Rb₂TeBr₂Cl₂I₂ (space group C2/m) (-3% uniaxial strain along [010]) was studied in HSE06 hybrid DFT, where its first-shell I bond distance (max.) equals 2.924 Å and its avg. transverse strain εT equals 1.237 %.